Simulation summary

With r²SCAN, we obtain for non-crystalline Ta0.8P0.2 (remark: a learned potential made the glass) a harmonic cV at 100 K of 0.109 kJ/(kg K), a harmonic cV at 150 K of 0.132 kJ/(kg K), a harmonic cV at 200 K of 0.144 kJ/(kg K), a harmonic cV at 250 K of 0.150 kJ/(kg K), a harmonic cV at 300 K of 0.154 kJ/(kg K) and a harmonic cV at 400 K of 0.159 kJ/(kg K).

With r2SCAN+rVV10 shifted to the HSE06 gap, we obtain for Rb2Yb2SbP (space group P4mm) a computed absorption threshold measured from the band-gap energy of 0.14 eV, a threshold energy for direct absorption of 10 per micrometer of 1.91 eV, a linear absorption coefficient (direct transitions, 589 nm) of 16 per μm and a η_max of an ideal 0.5 μm thick solar cell (direct transitions only) of 25.9 %.

Calculations on In3Ga2As3Sb2 (space group No. 119) ([100] axis strained uniaxially by -2.4%) with GGA-PBEsol yield a strain energy of 3.982 meV/atom and a uniaxial stress (tension positive) of -1.877 GPa.

With r2SCAN+rVV10 and r2SCAN, we obtain for Ba2TmInSe5 (space group No. 36) a Frohlich constant for electrons of 1.15, an electron polaron binding energy of 25 meV, an effective mass of the electron polaron of 0.31 m_e, a Fröhlich polaron coupling constant for holes of 2.14, an Eb (hole polaron) of 47 meV and a polaron-renormalised hole mass of 1.4 m_e.

Calculations on wurtzite AlP (at a temperature of 600 K) with r²SCAN yield a cubic anharmonic force as a percentage of the harmonic force at classical thermal displacements of 22, a percent 4-phonon contribution to τ⁻¹ of heat-carrying phonons of 17 and a percentage of lattice thermal conductivity from wave-like tunnelling of 0.00.

With r²SCAN, we obtain for Y2Ru2Ga2C (space group No. 12) a density of states at the Fermi level of 0.38 per eV per atom.

Calculations on Sc2Mn3Si4 (space group No. 14) with r²SCAN yield a scandium electric field gradient (Vzz) of 1.43 ×10²¹ V/m², a (Vxx − Vyy)/Vzz at the Sc site of 0.51, a modulus of the scandium nuclear quadrupole coupling e²Qq/h of 7.62 MHz and a highest zero-field quadrupole resonance frequency of the Sc nuclei of 1.59 MHz.

Calculations on amorphous Si37Al35La28 oxide with r2SCAN+rVV10 (remark: a learned potential made the glass; this method failed its lab check; its conductivities tend to be low) yield an Allen–Feldman (AF) thermal conductivity at T = 300 K of 0.756 W/(m K) and a Dth at 300 K of 0.366 mm²/s.